{"formula": "Cr2CuC", "sg": "Pmmn", "xc": "PET-OMat-S (machine-learned potential)", "cell volume (8 atoms) [Å³]": 86.45, "volume per atom [Å³]": 10.81}
{"formula": "double perovskite Cs₂AgAuCl₆", "sg": "I4/mmm, #139", "xc": "DFT-PBEsol", "cell volume (20 atoms) [Å³]": 569.6}
{"formula": "Li2CeMnO4", "sg": "I-4m2", "xc": "r2SCAN+U", "cell volume (16 atoms) [Å³]": 182.7}
{"formula": "hexagonal Sr₂Si₃Al", "sg": "P6̄m2, #187", "xc": "r2SCAN-L", "cell volume (Z = 1) [Å³]": 141.9}
{"formula": "tetragonal Hf₄MoWPb₂", "sg": "P4/mmm, #123", "xc": "MACE-MPA-0 (machine-learned potential)", "remark": "doubtful: it relaxed to a cell whose proportions differ from the given one's by over 8%", "cell volume [Å³]": 165.9, "number of formula units Z": 1}
{"formula": "orthorhombic GdCoPb₂Si", "sg": "Fmm2, #42", "xc": "PET-OMat-S (machine-learned potential)", "cell volume [Å³]": 454.8, "number of atoms in the cell": 20}
{"formula": "triclinic MgLiCuSiSTe₃", "sg": "P1, #1", "xc": "DFT-r2SCAN", "cell volume [Å³]": 209.8, "number of formula units Z": 1, "volume per atom [Å³]": 26.23}
{"formula": "MgSb2Te2Se2", "sg": "R-3m", "xc": "r2SCAN+rVV10", "cell volume (hexagonal axes, Z = 3) [Å³]": 593.2}
{"formula": "orthorhombic Mg₅MnPt₆", "sg": "Immm, #71", "xc": "DFT-r2SCAN", "cell volume (Z = 2) [Å³]": 368.9}
{"formula": "triclinic C₅H₉NO₆S", "sg": "P1̄, #2", "xc": "PET-OMAD-S+D3(BJ) (machine-learned potential)", "cell volume [Å³]": 407.4, "number of atoms in the cell": 44}
{"formula": "zircon-type lanthanum vanadate", "xc": "DFT-r2SCAN", "cell volume [Å³]": 364.8, "number of formula units Z": 4}
{"formula": "monoclinic Ga₄In₂N₄SbP", "sg": "Cm, #8", "xc": "DFT-HSE06", "cell volume [Å³]": 384.2, "number of formula units Z": 2, "volume per atom [Å³]": 16.01}